First-principles data

| Formula | Symmetry | System | Theory | Remark | Result | lab value |
|---|---|---|---|---|---|---|
| cubic double perovskite AgCs2SbI6 | - | Mössbauer hyperfine parameters of 121Sb | r2SCAN+rVV10 | - | δ(Sb) relative to InSb -7.81 mm/s; quadrupolar coupling constant at the Sb nucleus 0.00 mm/s | - |
| Ge3N4 | No. 159 | - | an optimally tuned hybrid with spin-orbit coupling | - | calculated energy gap 4.23 eV | - |
| HgAg2SiTeSe3 | No. 8 | - | r2SCAN+rVV10 | - | stiffness coefficient c46 -0.6 GPa | - |
| C12H8Eu2N4O14 | No. 15 | - | r2SCAN+rVV10 | - | formation energy relative to the convex hull 109 meV/atom; atomisation energy per atom 5.44 eV atom⁻¹; density 2.74 g/cc | - |
| gamma-InSe | - | - | r2SCAN+rVV10 | - | ΔH_f -0.65 eV atom⁻¹ | formation enthalpy = -118 kJ/mol (rhombohedral, 298 K) |
| Rh2TiZr | No. 123 | - | DFT-r2SCAN | - | ε′(633 nm) -1.8; absorptive part ε_2 of the complex permittivity for 633 nm light 22 | - |
| Y6BaSi3B6O24F2 | No. 156 | - | DFT-r2SCAN | signs depend on the cell's orientation | piezoelectric strain constant d15 -6.5 pC/N; piezoelectric strain constant d22 0.5 pC/N; piezoelectric strain constant d31 0.7 pC/N; piezoelectric strain constant d33 -3.4 pC/N | - |
| Co4ZrSi2 | No. 136 | - | DFT-r2SCAN | - | bare conduction-electron plasma energy E_p 3.29 eV; ħω of the lowest plasmon 18.98 eV; Q_LSP (−ε′/ε″) at 633 nm 0.11; opaque-surface solar absorptance α_sol 40 %; T_lum (film thickness 10 nm) 20 %; width of the hyperbolic frequency range 0.00 eV | - |